Simulation summary

Crystal; Symmetry; Case; Theory; Result
K2IF; P4/nmm, #129; -; r²SCAN+rVV10; "shortest K–F distance 2.48 Å; shortest K–I distance 3.52 Å"
Tl3PrY2Te6; C2/m, #12; -; r²SCAN+rVV10 shifted to the HSE06 gap; "zero-frequency electronic refractive index 2.99; ε_∞ 8.95; n(589 nm) 3.51; birefringence in the long-wavelength limit 0.053; refractive-index anisotropy at 589 nm 0.054; direct absorption edge (α = 1 μm⁻¹) 2.26 eV"
CaYO(BO3); Pnma, #62; (110) facet; r²SCAN; specific surface energy 0.91 J/m2
MgPt8In2; Immm, #71; -; r²SCAN; "Pt 5d projected DOS at the Fermi level (states/eV per Pt atom) 0.82; In 5s projected DOS at the Fermi level (states/eV per In atom) 0.049; In 5p projected DOS at the Fermi level (states/eV per In atom) 0.24"